Compound; Space group; Method; Result
Na₂Cr₂TiS₆; C2/m; r²SCAN; "electron effective mass along a direction 4° from [100] 2.7 mₑ; m_e* along b 2.7 mₑ; effective electron mass at 4° to the ab-plane normal 12 mₑ"
Mn₅SnO₁₂; C2/m; r2SCAN+U+rVV10; "m_e* along b 1.1 mₑ; electron effective mass along a direction 19° from [100] 1.2 mₑ; effective electron mass at 19° to the ab-plane normal 2.5 mₑ"